tetragonal Sr3Hf2Se7 (I4/mmm, no. 139) by DFT-HSE06 => density 5.696 g cm⁻³, nearest-neighbor distance averaged over all atoms 2.743 angstrom, cell parameter a 5.153 angstrom, c-axis lattice parameter 25.75 angstrom, d_avg (Sr site to first-shell neighbours) 3.518 angstrom
orthorhombic CaIrZn (Imma, no. 74) by DFT-r2SCAN => density 9.241 g cm⁻³, nearest-neighbor distance averaged over all atoms 2.759 angstrom, cell parameter a 5.243 angstrom, b lattice parameter 5.608 angstrom, c-axis lattice parameter 7.277 angstrom, average Ir-site bond length (6 nearest neighbors) 2.698 angstrom
a-Si0.3Zr0.27Hf0.24Al0.19O1.138N0.511 by r²SCAN+rVV10 (remark: a learned potential made the glass) => density 5.482 g cm⁻³, E 140.474 GPa, average cation coordination number 5.179, bond length (mean) 1.990 angstrom, formation energy -2.725 eV/atom
cubic Tc2FeCo (F-43m, no. 216), spin polarisation off by DFT-r2SCAN => density 10.45 g cm⁻³, cohesive energy 4.94 eV/atom, total density of states (TDOS) at E_F 1.336 per eV per atom